Simulation summary

At the r2SCAN+U level, Cr2MnNiO6 (#146) shows a dω_max/dP of 4.3 cm-1/GPa, a γi of the highest-frequency mode of 1.45, a lowest mode Grüneisen constant from 50 cm-1 upwards of 0.71 and a K of 224 GPa.
At the r2SCAN with spin–orbit coupling level, conduction-band electrons in ordered CdTe0.5Se0.5 (#160) (remark: The undoped crystal's own electrons and holes change the coefficient by 10 μV/K or more up to 10¹⁸ per cm³ at 900 K, and the second set's often at heavier doping and lower temperature too. Those values hang on the gap, and on giving electrons and holes the same relaxation time. r2SCAN usually makes a gap too narrow. HSE06 gives these bands a gap of 0.77 eV) shows a S at carrier concentration 1e+18 cm⁻³ and T = 900 K of -225 μV K⁻¹, a S at carrier concentration 1e+19 cm⁻³ and T = 900 K of -170 μV K⁻¹ and a S at carrier concentration 1e+20 cm⁻³ and T = 900 K of -65 μV K⁻¹.
According to r2SCAN+rVV10 with HSE06 band edges, interstitial P in Sr2ZnP2 (Ibam) has a ZPL energy for hole capture by the 0 charge state of 0.78 eV, a Franck-Condon shift dFC for capture of a hole by a center of charge 0 of 0.71 eV, a mean energy of the phonons coupled to hole capture by a centre of charge 0 of 26 meV, a lower-bound Huang-Rhys factor for capture of a hole by the defect with charge 0 of 27.3 and a classical hole capture barrier from the configuration coordinate diagram (initial charge 0) of 0.00 eV.
According to r2SCAN+rVV10 with independent particles and HSE06's gap, where absorption reaches 1 per μm, Na2S3 (C2/c) (gap: HSE06, wavelength: 589, thickness: 500) (remark: by direct transitions alone, 0.79 eV above the indirect gap) has an optical absorption edge taken at α = 1 μm⁻¹ of 3.03 eV.